DFT results

Calculations on a neutral Se_S center (site 3 of 5) in Zn5CdS5Se (Cm) (36-atom cell, from the pure elements) with r²SCAN yield a ΔEf of 0.29 eV.
Calculations on the KNb0.5Ta0.5O3/AgTaO3 interface, coherently strained to (001)-oriented SrTiO3 with a dielectric-dependent hybrid + spin-orbit coupling yield a ΔEv (KNb0.5Ta0.5O3 relative to AgTaO3) of -0.663 eV, a computed band gap Eg of KNb0.5Ta0.5O3 of 3.378 eV and a computed band gap Eg of AgTaO3 of 3.285 eV.
With r²SCAN, we obtain for V3BN (Pnma) a total magnetic moment per atom of 0.00 Bohr magnetons per atom.
With r²SCAN+U, we obtain for CuAgNa2Cl5 (Cmc21) an occupation n_4d per Ag atom of 9.8, a centroid of the occupied Ag 4d PDOS (EF = 0) of -2.45 eV, an occupation n_3d per Cu atom of 9.5, a centroid of the occupied Cu 3d PDOS (EF = 0) of -3.04 eV, an occupation n_3p per Cl atom of 5.6 and a centroid of the occupied Cl 3p PDOS (EF = 0) of -2.70 eV.
With r²SCAN+rVV10, we obtain for the (0001) face of Al2La2I (P63/mmc) (outermost layer I, subsurface La and, on the other side, outermost layer La, subsurface Al) an average surface energy of 0.70 J m⁻² and a mean direction-averaged surface stress (tensile positive) of 0.1 N/m.
Calculations on PdPtB (Pmn21) (1 + 1 superlattice) with MS2 yield a near-Fermi-level density of states (DOS, window half-width ≈ 0.4 eV) of 0.268 states/eV per atom.
With RPBE, we obtain for chalcopyrite SnZnP2 a formation enthalpy of -0.21 eV per atom. In experiments on it, the formation enthalpy is -86.6 kJ/mol.
With r²SCAN, we obtain for RuRh6Pt (P4/mmm) a nearest-neighbour Rh–Rh distance of 2.66 angstrom, a NN Ru–Rh separation of 2.66 angstrom and a NN Rh–Pt separation of 2.69 angstrom.
With r²SCAN, we obtain for Mn2V3GaS8 (R-3m) (remark: not the ground state) a cell volume per atom of 19.0 A^3/atom.
With r²SCAN+rVV10, we obtain for In4Mg3Te9 (C2) a bulk modulus of 28 GPa.
With r²SCAN, we obtain for RhCo3La8 (Cm) a formation enthalpy of -0.06 eV per atom.
With r²SCAN, we obtain for Ti2RhIr (Cmmm) a cell volume per atom of 14.8 A^3/atom.